r2SCAN run on Ti3Nb3Sb2 (R32) finished: density of states at the Fermi energy including spin-orbit interaction = 1.17 per eV per atom
r2SCAN run on Ta6W5Cr (Immm) finished: density of states at the Fermi energy including spin-orbit interaction = 0.59 per eV per atom, cohesive energy per atom with spin-orbit coupling (SOC) = 7.27 eV atom⁻¹
r²SCAN+rVV10 run on Sr4AuBi2 (R-3m) finished: density of states at the Fermi energy including spin-orbit interaction = 0.58 per eV per atom
r2SCAN run on LaHf2Zn9 (R-3m) finished: density of states at the Fermi energy including spin-orbit interaction = 0.49 per eV per atom, cohesive energy per atom with spin-orbit coupling (SOC) = 2.74 eV atom⁻¹
r2SCAN run on YTa2Ru3 (P4/mmm) finished: density of states at the Fermi energy including spin-orbit interaction = 0.30 per eV per atom, cohesive energy per atom with spin-orbit coupling (SOC) = 6.70 eV atom⁻¹
r2SCAN run on HfRh4Ga3 (P4/mmm) finished: density of states at the Fermi energy including spin-orbit interaction = 0.36 per eV per atom
r²SCAN+rVV10 run on HfNbTe4 (P2/m) finished: density of states at the Fermi energy including spin-orbit interaction = 0.37 per eV per atom
r2SCAN run on Sr2Pt4AuIn3 (P-4m2) finished: density of states at the Fermi energy including spin-orbit interaction = 0.42 per eV per atom